Au1 Ni3 Sn2 in P6/mmm, P6/mmm-ordered, unlike-pair fraction 67% / PBEsol+DMFT / highest long-lived on-site d-electron moment in the paramagnetic (PM) phase 0.096 Bohr magnetons / largest instantaneous d-shell magnetic moment 0.971 Bohr magnetons / quasiparticle mass enhancement 1/Z 1.398
Mg4NiRhCo2Sb4 in I222 / PBEsol+DMFT / highest long-lived on-site d-electron moment in the paramagnetic (PM) phase 0.627 Bohr magnetons / largest instantaneous d-shell magnetic moment 1.436 Bohr magnetons / quasiparticle mass enhancement 1/Z 1.897
Bi1 Cu2 F8 in C2/m / PBEsol+DMFT / highest long-lived on-site d-electron moment in the paramagnetic (PM) phase 0.976 Bohr magnetons / largest instantaneous d-shell magnetic moment 1.058 Bohr magnetons
CuAuS4Cl2 in C2 / PBEsol+DMFT / highest long-lived on-site d-electron moment in the paramagnetic (PM) phase 0.007 Bohr magnetons / largest instantaneous d-shell magnetic moment 0.455 Bohr magnetons
NbS in P-6m2, +0.75% uniaxial strain along [1-100] / PBEsol+DMFT / highest long-lived on-site d-electron moment in the paramagnetic (PM) phase 0.103 Bohr magnetons / largest instantaneous d-shell magnetic moment 1.719 Bohr magnetons / quasiparticle mass enhancement 1/Z 1.120
L12 MnNi3 in Pm-3m, under uniaxial strain of +2% in the [001] direction / PBEsol+DMFT / highest long-lived on-site d-electron moment in the paramagnetic (PM) phase 3.453 Bohr magnetons / largest instantaneous d-shell magnetic moment 3.631 Bohr magnetons
Ni1 Pd2 Si4 in C2/m, under uniaxial strain of -0.8% in the [100] direction / PBEsol+DMFT / highest long-lived on-site d-electron moment in the paramagnetic (PM) phase 0.016 Bohr magnetons / largest instantaneous d-shell magnetic moment 0.971 Bohr magnetons / quasiparticle mass enhancement 1/Z 1.040
1T-VSe2 in P-3m1 / PBEsol+DMFT / highest long-lived on-site d-electron moment in the paramagnetic (PM) phase 0.625 Bohr magnetons / largest instantaneous d-shell magnetic moment 1.927 Bohr magnetons